Within r²SCAN+rVV10, h-InYO3 is found to have a total magnetic moment per atom of 0.00 Bohr magnetons per atom. Within r²SCAN+U, RuNiLaRaO6 (I-4) is found to have a total magnetic moment per atom of 0.00 Bohr magnetons per atom. Within r2SCAN meta-GGA, La3Y7 (C2/m) is found to have a total magnetic moment per atom of 0.00 Bohr magnetons per atom. Within r2SCAN meta-GGA, RuSi2 (C2/m) is found to have a total magnetic moment per atom of 0.00 Bohr magnetons per atom. Within HSE06 hybrid DFT, IrVGe (F-43m) is found to have a total magnetic moment per atom of 0.00 Bohr magnetons per atom. CoTe (P6_3/mmc) was studied in r2SCAN meta-GGA, where its total magnetic moment per atom equals 0.00 Bohr magnetons per atom. CoMg2O4 (Fd-3m) was studied in r²SCAN+U, where its total magnetic moment per atom equals 0.00 Bohr magnetons per atom. Within HSE06+D3, SnB2F8 (Fm-3m) is found to have a total magnetic moment per atom of 0.00 Bohr magnetons per atom.